Simulation summary

crystal, space group, method, result
Pb3S4Sn, "P4/mmm, #123", HISS, volume of the unit cell (Z = 1) 207.1 Å³
AlPd2Ti, "P63/mmc, #194", DFT (PBEsol), conventional cell volume 124.3 Å³; number of atoms in the cell 8
Co4Al3Ge, P4/mmm, DFT (r2SCAN), volume of the conventional unit cell (Z = 1) 91.63 Å³
Br6CaRbSb, "P312, #149", hybrid DFT (HSE06), cell volume V (9 atoms) 364.4 Å³; volume per atom 40.49 Å³
Li2Pd9W, "P4/mmm, #123", MACE-MPA-0 (machine-learned potential), unit cell volume 180.5 Å³; number of formula units Z 1; volume per atom 15.05 Å³
AlNZr3, "Cmcm, #63", DFT (r2SCAN), unit cell volume 349.8 Å³; number of atoms in the cell 20
As2KORbSc2, "I4mm, #107", DFT (PBEsol), unit cell volume (14 atoms) 326.8 Å³
NbTa3C2, C2/m, MACE-MPA-0 (machine-learned potential), unit-cell volume 332.9 Å³; number of formula units Z 4
NaIn4I5, R-3m, PET-OMat-S (machine-learned potential), "cell volume (hexagonal axes, 30 atoms) 1259 Å³; volume per atom 41.98 Å³"
CdPtZn7, "Fmm2, #42", HSEsol, unit-cell volume 527.6 Å³; number of atoms in the cell 36
AgGaSe4Sn, "Imma, #74", PET-OMat-S (machine-learned potential), unit cell volume (28 atoms) 709.5 Å³
Fe2Ir2Si2TiZr, "P-4m2, #115", PET-OMat-S (machine-learned potential), volume of the conventional unit cell 110.0 Å³; number of formula units Z 1
β-NaFeO2-type GeN2Zn, -, r²SCAN+SOC, cell volume (16 atoms) 181.5 Å³; volume per atom 11.35 Å³
CoNiSe6Y2, "R-3, #148", PET-OMat-S (machine-learned potential), "cell volume (hexagonal axes, 30 atoms) 600.5 Å³; volume per atom 20.02 Å³"
La6Pb2Sn, "Amm2, #38", DFT (PBEsol), unit cell volume 585.5 Å³; number of atoms in the cell 18
AuCu3In5Sn3, "Cm, #8", DFT (PBEsol), unit cell volume 518.9 Å³; number of formula units Z 2; volume per atom 21.62 Å³
Cd3MgS4, "C2/m, #12", hybrid DFT (HSE06), volume of the conventional unit cell 314.2 Å³; number of formula units Z 2
K3RbNa4Te4, P-43m, DFT (PBEsol), unit cell volume 469.7 Å³; number of formula units Z 1
ilmenite-type MgO3Sn, "R-3, #148", DFT (LDA), cell volume V (hexagonal axes) 331.5 Å³; number of formula units Z 6; volume per atom 11.05 Å³
Fe2O5ScSr, "Pmma, #51", PBE+U, volume of the conventional unit cell (18 atoms) 229.7 Å³
Co3Ni4Pt, "Cm, #8", PET-OMat-S (machine-learned potential), volume of the conventional unit cell 184.4 Å³; number of atoms in the cell 16; volume per atom 11.53 Å³
As26Ga27Te, "F-43m, #216", DFT (r2SCAN), unit cell volume (Z = 4) 4998 Å³
Mo5Nb2Ta, "I4/mmm, #139", DFT (r2SCAN), unit cell volume (Z = 2) 262.5 Å³
B4 MgSe, -, hybrid DFT (HSE06), cell volume V 105.1 Å³; number of atoms in the cell 4; volume per atom 26.28 Å³